Simulation summary

Formula, Space group, System, Functional, Remark, Result
Ra₂MgPtO₆, "Fm3̄m, No. 225", -, DFT-r2SCAN, -, Fermi-level DOS including spin-orbit effects 0.23 per eV per atom
ScZnGa₆, "Cmmm, No. 65", -, DFT-r2SCAN, -, ε2 at 3 eV excluding the intraband (Drude) term 15; ε2 at 5 eV excluding the intraband (Drude) term 4.8
CdZnSeS, "R3m, No. 160", electrons as charge carriers, HSE06 + spin-orbit coupling, -, absolute Seebeck coefficient S(T = 900 K) at doping level N = 1e+18 cm⁻³ -403 uV/K; absolute Seebeck coefficient S(T = 900 K) at doping level N = 1e+19 cm⁻³ -214 uV/K; absolute Seebeck coefficient S(T = 900 K) at doping level N = 1e+20 cm⁻³ -76 uV/K
Na₂(NH₃)₈P₃H₃, "P2₁/m, No. 11", -, r2SCAN+rVV10, -, mean Na Bader volume 9.4 Å3; mean P Bader volume 26.3 Å3; mean N Bader volume 18.5 Å3; mean H Bader volume 4.8 Å3
NbPtCu₄, "F4̄3m, No. 216", "(110) plane strained biaxially by +1.6%, remaining dimensions unchanged", DFT-r2SCAN, -, mean NN distance 2.538 angstrom; minimum first-shell coordination distance d_min of Pt 2.814 angstrom; longest Pt–X distance (X = first-shell neighbor) 2.979 angstrom
beta-strontium imide, -, -, DFT-r2SCAN, -, stiffness coefficient c44 27.1 GPa; stiffness coefficient c55 39.8 GPa; stiffness coefficient c66 47.8 GPa
MgCrCl6, R-3, -, MACE-MPA-0 (machine-learned potential), -, lowest zone-center optical phonon frequency (negative if imaginary) 78.92 cm⁻¹
MgCrAu₆, "P4/mmm, No. 123", -, DFT-r2SCAN, -, Fermi-level DOS including spin-orbit effects 0.36 per eV per atom
Sc₂ZrNiAu₂Al₃, "Amm2, No. 38", -, DFT-r2SCAN, -, calculated fundamental gap including spin–orbit effects 0.00 eV
α-cadmium chromate, -, 600 K, DFT-r2SCAN, -, κL along a in a single 100 nm grain 2.1 W m⁻¹ K⁻¹; intragrain lattice thermal conductivity along b for a grain size of 100 nm 1.1 W m⁻¹ K⁻¹; grain-interior phonon thermal conductivity parallel to c at 100 nm grain size 1.4 W m⁻¹ K⁻¹
BiAlO₃, "Pcca, No. 54", -, DFT-r2SCAN, -, √⟨u²⟩ per Cartesian component for Bi at 0 K 0.031 angstrom; √⟨u²⟩ per Cartesian component for Al at 0 K 0.044 angstrom; √⟨u²⟩ per Cartesian component for O at 0 K 0.059 angstrom
PrNdN₂, "R3̄m, No. 166", -, DFT-r2SCAN, 4f levels left out, ΔE_hull 2 meV/atom; density ρ 7.45 g/cc
Hf₃Pd₄Zn₄, "Immm, No. 71", -, DFT-r2SCAN, -, ε2 at 0.5 eV excluding the intraband (Drude) term 92; ε2 at 0.75 eV excluding the intraband (Drude) term 61; ε2 at 1 eV excluding the intraband (Drude) term 41; ε2 at 1.25 eV excluding the intraband (Drude) term 31; ε2 at 1.5 eV excluding the intraband (Drude) term 23; ε2 at 2 eV excluding the intraband (Drude) term 16
GdVO₂(SeO₃)₂, "P2₁/m, No. 11", -, DFT-r2SCAN, -, Se 4p orbital occupancy per atom 2.1; occupied Se 4p band center relative to the valence band maximum -4.87 eV; O 2p orbital occupancy per atom 4.8; occupied O 2p band center relative to the valence band maximum -2.72 eV
BaPa₂F₁₁, "Ibam, No. 72", -, DFT-r2SCAN, -, E_f -4.14 eV/atom
RbK₄F₅ (1 1 0), "C2/m, No. 12", film thickness 10.8 Å, DFT-PBEsol, -, γ_surf 0.47 J/m^2